First-principles data

- Ca2AgSi3 (Fmmm), (111) surface, ending in 2 Si over 2 Ca: r2SCAN meta-GGA surface energy 1.02 J/m²
- cobalt ultraphosphate (CoP4O11) (P21/c): HSE06 hybrid DFT sizes of the largest moments within atomic spheres (Co) 2.66 μB
- K2NiF4-type Ca2GeO4 (I4/mmm), Ca vacancy, in the growth that favours it most: r2SCAN with HSE06 band edges formation energy with Fermi level at valence band top (charge +2) 2.21 eV, formation energy with Fermi level at valence band top (charge +1) 2.55 eV, formation energy with Fermi level at valence band top (charge -1) 4.44 eV, formation energy with Fermi level at valence band top (charge -2) 5.81 eV
- amorphous Si0.73Al0.22Ca0.05O1.84: r2SCAN+rVV10 (remark: a learned potential made the glass; this method failed its lab check; its conductivities tend to be low) Allen-Feldman thermal conductivity (600 K) 1.11 W/(m K)